Computed values

monoclinic Cs2BH4 (space group P2_1/m, #11)
functional: r2SCAN+rVV10
total solar absorptance of an opaque surface: 72 %
luminous transmittance T_lum for a 10 nm thin film: 96 %
spectral width of the hyperbolic regime: 0.97 eV
mean interband ε″ (800–2500 nm): 1.3

SrCaCd2Pb2 (space group P3m1)
functional: r²SCAN
total solar absorptance of an opaque surface: 42 %
luminous transmittance T_lum for a 10 nm thin film: 11 %
spectral width of the hyperbolic regime: 0.00 eV
mean interband ε″ (800–2500 nm): 15